According to r²SCAN, Ag₂InGaF₆ (C2/m) has a minimum optical phonon frequency ω_min at the Γ point (imaginary modes negative) of 21.06 cm⁻¹.